Calculated properties

| Crystal | Space group | Functional | Remark | Result |
|---|---|---|---|---|
| Ti$_3$Nb$_2$Ru$_5$ | P2/m | DFT-r2SCAN | - | cell volume V (10 atoms) 149.7 Å³; volume per atom 14.97 Å³ |
| Pb$_2$FeNbO$_6$ | Fm-3m | PET-OMat-S (machine-learned potential) | not the ground state | unit-cell volume (40 atoms) 508.7 Å³ |
| C15 HfZn$_2$ | Fd-3m | DFT-r2SCAN | - | unit cell volume (Z = 8) 386.1 Å³ |
| Ag$_2$H | P-3m1 | DFT-PBE | - | unit cell volume 38.90 Å³; number of formula units Z 1 |
| Ra$_2$LaI$_2$Br$_5$ | P2$_1$/m | r²SCAN+rVV10 | - | cell volume (20 atoms) 736.0 Å³ |
| C$_8$H$_9$NSe | P-1 | HSE06+D3 | - | unit-cell volume 405.5 Å³; number of atoms in the cell 38 |
| BeCN$_2$ | I-4m2 | PET-MAD-S 1.6 (machine-learned potential) | - | cell volume V (Z = 2) 75.90 Å³ |
| ordered W$_{0.5}$Mo$_{2.5}$Nb | I4/mmm | r²SCAN+SOC | - | volume of the unit cell 258.8 Å³; number of atoms in the cell 16 |
| TaNbSi3C5 | P3m1 | HISS+SOC | - | volume of the unit cell (10 atoms) 117.2 Å³; volume per atom 11.72 Å³ |
| ZnWO4 | P2/c | DFT-PBE | - | unit-cell volume (Z = 2) 137.2 Å³ |
| Zn$_4$PtO$_5$ | P4$_2$/mmc | DFT-r2SCAN | - | volume of the unit cell (20 atoms) 240.8 Å³; volume per atom 12.04 Å³ |
| BiPtTiO$_6$ | P312 | r²SCAN+rVV10 | - | volume of the unit cell (9 atoms) 110.2 Å³ |
| Mg$_4$S$_2$SeTe | P-4m2 | DFT (LDA) | - | cell volume V 205.0 Å³; number of formula units Z 1 |
| AgZnF3 | Pm-3m | DFT-r2SCAN | - | unit cell volume (5 atoms) 63.25 Å³; volume per atom 12.65 Å³ |
| BaMg$_3$S$_4$ | Pm-3m | PET-OMAD-S (machine-learned potential) | - | volume of the conventional unit cell 179.1 Å³; number of atoms in the cell 8; volume per atom 22.39 Å³ |
| ThPb | Fm-3m | DFT-r2SCAN | - | unit cell volume (Z = 4) 272.4 Å³; volume per atom 34.05 Å³ |
| TiRhPdAg | Pmmm | optPBE-vdW | - | volume of the conventional unit cell 61.93 Å³; number of formula units Z 1; volume per atom 15.48 Å³ |
| triclinic CuWO$_4$ | - | LAK | - | unit cell volume 138.0 Å³; number of atoms in the cell 12; volume per atom 11.50 Å³ |
| ZrCo3P2 | P6/mmm | PET-OMat-S (machine-learned potential) | - | unit cell volume (6 atoms) 74.93 Å³ |
| Y$_4$ZrN$_5$ | I4/mmm | DFT-r2SCAN | - | volume of the conventional unit cell (Z = 2) 280.8 Å³; volume per atom 14.04 Å³ |
| KSnSb | P6$_3$mc | DFT-HSE06 | - | volume of the conventional unit cell (6 atoms) 221.6 Å³ |
| Na$_{14}$LiBa$_{14}$N$_6$ | Fm-3m | DFT-r2SCAN | - | unit cell volume 5741 Å³; number of formula units Z 4; volume per atom 41.01 Å³ |
| Sr4SiGe3 | Cm | DFT-r2SCAN | - | unit cell volume 455.9 Å³; number of atoms in the cell 16 |
| inverse Heusler Fe$_2$CoGe | - | DFT-r2SCAN | - | unit cell volume (Z = 4) 184.4 Å³ |
| NbIr$_3$ | Pm-3m | WC | - | unit cell volume (Z = 1) 58.76 Å³ |
| KMgCl$_3$ | Pnma | DFT-r2SCAN | - | unit-cell volume (Z = 4) 481.4 Å³ |
| In$_4$Al$_2$P$_3$As$_3$ | P3m1 | DFT-PBEsol | - | conventional cell volume 299.2 Å³; number of formula units Z 1; volume per atom 24.94 Å³ |
| Cs2TeI6 | Fm-3m | DFT-PBE | - | volume of the unit cell 1783 Å³; number of formula units Z 4 |
| Rh4CuAl3 | Pmmm | DFT-r2SCAN | - | volume of the conventional unit cell (Z = 1) 104.4 Å³; volume per atom 13.05 Å³ |
| Ni$_3$Al | Fm-3m | DFT-r2SCAN | - | unit cell volume 176.0 Å³; number of formula units Z 4 |
| NaBaMnCl$_6$ | C2 | r²SCAN+U+rVV10 | - | volume of the conventional unit cell (18 atoms) 500.4 Å³; volume per atom 27.80 Å³ |
| Y$_2$Al$_3$N$_5$ | R-3m | PET-OMat-S+D3(BJ) (machine-learned potential) | - | unit cell volume (hexagonal axes) 318.7 Å³; number of atoms in the cell 30 |